Computed values

We ran PBE0 on a Sr–Ga defect pair (SrZr–GaZr) in m-zirconium(IV) oxide (remark: the host may rearrange around Ga_Zr–Sr_Zr(0); the host may rearrange around Sr_Zr(0)) and found that its pair binding energy for Ga_Zr× + Sr_Zr× -> (Ga_Zr–Sr_Zr)× (positive if bound) is 1.28 eV.